Calculated properties

r²SCAN run on lithium tantalate (space group P21/c) finished: cell volume V = 481.2 Å³, number of formula units Z = 8, volume per atom = 12.03 Å³
GGA-PBE run on Sc4InAlN6 (space group C2/m) finished: cell volume V = 270.3 Å³, number of formula units Z = 2, volume per atom = 11.26 Å³
r2SCAN+rVV10 run on SrAg2AlGe (space group C2) finished: cell volume V (Z = 2) = 213.9 Å³
r²SCAN run on InGeScTe3 (space group C2) finished: cell volume V = 352.6 Å³, number of atoms in the cell = 12
r²SCAN run on BAlAs2 (space group P3m1) finished: cell volume V = 73.12 Å³, number of formula units Z = 1, volume per atom = 18.28 Å³
r²SCAN run on ZrNb5Mo6 (space group Immm) finished: cell volume V = 406.6 Å³, number of formula units Z = 2
GGA-PBEsol run on cesium lead fluoride (space group R3c) finished: cell volume V (hexagonal axes, 30 atoms) = 652.0 Å³, volume per atom = 21.73 Å³
PET-MAD-S 1.6+D3(BJ) (machine-learned potential) run on SnHfO4 (space group P-421m) finished: cell volume V (12 atoms) = 146.9 Å³
r2SCAN+rVV10 run on Ni2GeTe5 (space group R3m) finished: cell volume V (hexagonal axes) = 572.9 Å³, number of atoms in the cell = 24
SevenNet-l3i5 (machine-learned potential) run on TiMoN (space group C2) finished: cell volume V (Z = 8) = 291.5 Å³
PET-MAD-S 1.6 (machine-learned potential) run on TiCu2 (space group P4/nmm) finished: cell volume V = 79.88 Å³, number of atoms in the cell = 6
r²SCAN run on WFe4 (space group Fmmm) finished: cell volume V = 254.4 Å³, number of atoms in the cell = 20
r²SCAN run on WRh3 (space group P63/mmc) finished: cell volume V (8 atoms) = 112.3 Å³
r²SCAN run on Ca2GeO4 (space group P21/c) finished: cell volume V (Z = 4) = 367.7 Å³
r²SCAN run on Mg2SSe (space group P-4m2) finished: cell volume V = 97.28 Å³, number of formula units Z = 1
r²SCAN run on BaGd2ZnO5 (space group Pnma) finished: cell volume V = 514.1 Å³, number of atoms in the cell = 36